{"formula": "trigonal ZrLi2F6", "xc": "DFT (PBEsol)", "unit cell volume (Z = 1) [Å³]": 99.09}
{"formula": "Heusler SnTiRu2", "xc": "r2SCAN meta-GGA", "unit cell volume (Z = 4) [Å³]": 245.3}